DFT results

[DFT (r2SCAN)] MnTiS3 in R-3: EFG Vzz (Mn) = -0.119 ×10²¹ V/m², asymmetry parameter of the electric field gradient at Mn = 0.00, size of the Mn NMR quadrupolar coupling CQ = 0.950 MHz, highest nuclear quadrupole resonance frequency of manganese = 0.285 MHz, EFG Vzz (Ti) = -0.25 ×10²¹ V/m², asymmetry parameter of the electric field gradient at Ti = 0.00